Computed values

When a random alloy of Bi2O2Te0.25Se0.75 in I4/mmm is calculated with HSE06 hybrid DFT, the calculated gap bowing is 0.36 eV.